DFT results

At the DFT-r2SCAN level, MnSmSbO (P4/nmm) shows a specific heat cv at 298 K of 0.264 J/g·K.
According to HISS, CrNbN (P4/nmm) has a calculated electronic band gap of 0.00 eV.
At the DFT-r2SCAN level, SnInV4Ta2 (P4/mmm) shows a magnetization M of 0.00 Bohr magnetons per atom.
At the r2SCAN + SOC level, half-Heusler NiZrGe (F-43m) (remark: The undoped crystal's own electrons and holes change the coefficient by 10 μV/K or more up to 10¹⁸ per cm³ at 600 K and up to 10¹⁹ at 900 K, and the second set's often at heavier doping and lower temperature too. Those values, of which some even have their sign reversed, hang on the gap, and on giving electrons and holes the same relaxation time. HSE06 gives these bands a gap of 0.82 eV) shows an intrinsic S at T = 600 K (DOS scattering model) of -301 μV/K and an intrinsic S at T = 900 K (DOS scattering model) of -262 μV/K.